First-principles data

Task: estimate the DFT-PBEsol result for ordered LaZnSi<sub>0.75</sub>Ge<sub>0.25</sub> (space group C2, #5).
Answer: mean bond length at the Si site for 3-fold coordination 2.414 Å and mean bond length at the Ge site for 3-fold coordination 2.461 Å